DFT results

Tb3CuSnS7 (P63) | DFT (r2SCAN) | volume of the conventional unit cell (24 atoms): 515.0 Å³
Ta₅NbC₆ (C2/m) | DFT (r2SCAN) | unit cell volume: 267.1 Å³ | number of formula units Z: 2
CaSrTi₂O₆ (Pmm2) | PBE+U | unit cell volume: 122.6 Å³ | number of formula units Z: 1
PbCu₂TeSe₂ (Imm2) | DFT (r2SCAN) | cell volume: 313.0 Å³ | number of formula units Z: 2
U₃Rh₂CuZn₃H₂ (P6̄2m) | DFT (r2SCAN) | volume of the conventional unit cell: 179.4 Å³ | number of formula units Z: 1 | volume per atom: 16.31 Å³
RbMgBO₃ (P6₃/mmc) | DFT (LDA) | unit cell volume: 134.7 Å³ | number of atoms in the cell: 12 | volume per atom: 11.23 Å³
LaPdSi₂ (Cmcm) | hybrid DFT (HSE06) | cell volume: 311.5 Å³ | number of atoms in the cell: 16 | volume per atom: 19.47 Å³
CdGe3Se2Te2 (R3m) | DFT (r2SCAN) | cell volume V (hexagonal axes): 618.0 Å³ | number of atoms in the cell: 24 | volume per atom: 25.75 Å³
HfSnS₄ (I4̄m2) | DFT (r2SCAN) | cell volume (12 atoms): 303.9 Å³
GdLaO3 (P3m1) | PET-OMat-S+D3(BJ) (machine-learned potential) | unit cell volume: 75.94 Å³ | number of formula units Z: 1 | volume per atom: 15.19 Å³
ZrTiPd₂Cu₂Al₂ (P4̄m2) | SCAN | unit cell volume (8 atoms): 118.6 Å³
barium zinc pyrophosphate (P1̄) | BLYP | unit cell volume: 320.5 Å³ | number of atoms in the cell: 22 | volume per atom: 14.57 Å³
LaYGa2O6 (P4/mmm) | DFT (PBEsol) | unit cell volume: 112.2 Å³ | number of atoms in the cell: 10
ScRh₂Be₃ (P6/mmm) | DFT (r2SCAN) | unit cell volume: 76.50 Å³ | number of formula units Z: 1 | volume per atom: 12.75 Å³
MoSn₂Se₆ (C2/m) | rVV10 (remark: not the ground state) | conventional cell volume: 457.2 Å³ | number of formula units Z: 2
ZrNbCrC (P-6m2) | DFT (PBEsol) | cell volume V: 113.2 Å³ | number of atoms in the cell: 8
NaBeAs (P4/nmm) | hybrid DFT (HSE06) | cell volume: 103.4 Å³ | number of atoms in the cell: 6
Ca₃ThS₄ (P6₃/mmc) | r2SCAN+rVV10 | unit-cell volume (Z = 2): 367.0 Å³
Nb₂ZrTiO₈ (I4/mmm) | DFT (PBEsol) | unit cell volume: 241.3 Å³ | number of formula units Z: 2
Zr₄GaP (P4/mcc) | DFT (r2SCAN) | unit cell volume (12 atoms): 232.2 Å³
Ba₂InBiO₆ (R3̄) | TM | volume of the unit cell (hexagonal axes): 458.8 Å³ | number of atoms in the cell: 30
Li₃Mg₂IrO₆ (C2/m) | DFT (r2SCAN) | volume of the conventional unit cell (Z = 2): 220.1 Å³
ScAlO3 perovskite (Pnma) | vdW-DF3-opt2 | volume of the conventional unit cell: 186.8 Å³ | number of formula units Z: 4
Hf3TiN4 (R-3m) | DFT (LDA) | conventional cell volume (hexagonal axes): 256.2 Å³ | number of atoms in the cell: 24